| Crystal | Space group | Functional | Volume of the conventional unit cell [Å³] | Number of formula units Z |
|---|---|---|---|---|
| HfOBr2 | Immm | r2SCAN | 206.2 | 2 |